Simulation summary

Formula	Symmetry	Functional	Result
Co₂Mg₅La₄	P2/m, No. 10	r²SCAN	400–700 nm absorption cross section per volume of a sphere in water in the small-particle limit 22 μm²/μm³; 700–1350 nm absorption cross section per volume of a sphere in water in the small-particle limit 4.8 μm²/μm³
SrCu3Sn4O12	Im-3	r²SCAN	300 K effective density of valence-band states N_V 5.2e+20 per cm³; energy separation to the next valence band of the same spin 0.00 eV; E_VBM − E_VBM(opposite spin) 0.46 eV